{"formula": "Pb₂Si₂CGe₃", "sg": "Pm", "xc": "PBEsol", "unit cell volume [Å³]": 180.8, "number of atoms in the cell": 8, "volume per atom [Å³]": 22.60}
{"formula": "intermetallic OsIr", "sg": "Pmma", "xc": "r²SCAN", "unit cell volume [Å³]": 56.40, "number of formula units Z": 2}
{"formula": "1T-platinum(IV) sulfide", "xc": "r²SCAN+D4", "unit cell volume (3 atoms) [Å³]": 56.79}
{"formula": "CaY₄AgAlBi", "sg": "Fmmm", "xc": "PBEsol", "unit cell volume [Å³]": 1713, "number of atoms in the cell": 64}